r²SCAN predicts that W2Co21B6 [Fm-3m] has a vibrational free energy (50 K) of 54 meV/atom, a vibrational free energy (100 K) of 52 meV/atom, a vibrational free energy (200 K) of 42 meV/atom, a vibrational free energy (298 K) of 24 meV/atom, a vibrational free energy (600 K) of -73 meV/atom and a vibrational free energy (1000 K) of -257 meV/atom.
HSE06 + spin-orbit coupling gives n-type carriers in ZnInF₃ [Cmcm] a Seebeck coefficient at 600 K (doping 1e+18 per cm³) of -516 μV/K, a Seebeck coefficient at 600 K (doping 1e+19 per cm³) of -470 μV/K, a Seebeck coefficient at 600 K (doping 1e+20 per cm³) of -272 μV/K and a Seebeck coefficient at 600 K (doping 1e+21 per cm³) of -63 μV/K.